DFT results

We ran r²SCAN on monoclinic DyHo$_2$N$_4$Y in P2/m and found that its ΔH$_f$ is -2.01 eV per atom.
We ran vdW-DF-cx on an In substitutional on Al ($\mathrm{In_{Al}}$) in monoclinic AlGa$_3$Sb$_4$ in Pm (1 in 4) (remark: doubtful: it includes the strain energy of another functional's geometry) and found that its substitution energy is 0.25 eV.
We ran r²SCAN on monoclinic Li$_4$MgO$_6$Re in C2 and found that its E$_{hull}$ is 24 meV atom⁻¹, its E$_{coh}$ is 4.95 eV per atom, its ρ is 5.18 g/cm^3 and its formation enthalpy with spin-orbit coupling is -2.227 eV per atom.
When SrCaZnSbP in Cmc21 is calculated with r2SCAN+SOC (remark: The undoped crystal's own electrons and holes change the coefficient by 10 μV/K or more up to 10¹⁸ per cm³ at 600 K and up to 10¹⁹ at 900 K, and the second set's often at heavier doping and lower temperature too. Those values hang on the gap, and on giving electrons and holes the same relaxation time. r2SCAN usually makes a gap too narrow. HSE06 gives these bands a gap of 0.61 eV), the intrinsic thermopower at 300 K with a scattering rate proportional to the density of states is 541 uV/K, the intrinsic thermopower at 600 K with a scattering rate proportional to the density of states is 291 uV/K and the intrinsic thermopower at 900 K with a scattering rate proportional to the density of states is 201 uV/K.